Computed values

According to RPBE, a (10-10)-oriented Ni3Pt2Sn4 surface (space group P3m1, No. 156) has an adsorption energy of OH by RPBE of 0.01 eV, an adsorption energy of Cl by RPBE of -1.04 eV and an adsorption energy of Cl less that of OH by RPBE of -1.043 eV.